Calculations on antiperovskite SnCa3O (-1.5% (001) biaxial strain) with optB86b-vdW yield a strain energy per atom of 4.297 meV/atom and a direction-averaged in-plane stress σ_ip (positive for tension) of -2.120 GPa.

With Vashishta (force field), we obtain for 14H-SiC (+1% (10-10) biaxial strain) a strain energy per atom of 2.879 meV/atom and a direction-averaged in-plane stress σ_ip (positive for tension) of 4.347 GPa.